cubic Na2Te(111) surface in Fm-3m, 8.4 Å film by DFT (PBE) (remark: doubtful: it includes the strain energy of another functional's geometry) → surface energy 0.17 J/m2
Th3N4 in R-3m, (01-18) surface by r²SCAN+rVV10 (remark: may be polar) → surface energy 1.50 J/m2
tetragonal ordered Sc0.75In0.25N(110) surface in P4/mmm, 9.0 Å film by DFT (PBEsol) → surface energy 1.17 J/m2
LaPdBi in F-43m, (110) surface by r2SCAN meta-GGA → surface energy 0.96 J/m2